| Crystal | Space group | Case | Theory | Result |
|---|---|---|---|---|
| Mg2PbBi2 | P-3m1, trigonal | temperature: 300 | r2SCAN+rVV10 | lattice thermal conductivity along the most conductive direction at 300 K (BTE, r2SCAN) 0.81 W/mK; directionally averaged lattice thermal conductivity κl at 300 K for a monoisotopic composition (Peierls–Boltzmann equation, r2SCAN) 0.81 W/mK; four-phonon (4ph) share of scattering among the phonons responsible for heat transport at 300 K from the Peierls–Boltzmann equation in r2SCAN 16.0 %; thermal-conductivity-weighted median phonon mean free path at 300 K from r2SCAN BTE calculations 17.1 nm; κL along a at 300 K (BTE, r2SCAN) 0.80 W/mK; κ_lat,b (300 K, BTE, r2SCAN) 0.80 W/mK |
| La5MgCu4 | P4/mmm, tetragonal | - | r2SCAN | maximum ρλ over the transport axes 19.4 ×10⁻¹⁶ Ω m² |